DFT results

Pt2B [P63/mmc]; r²SCAN; volume: 12.8 Å³/atom
SrPt2In [R-3m]; r²SCAN; volume: 24.1 Å³/atom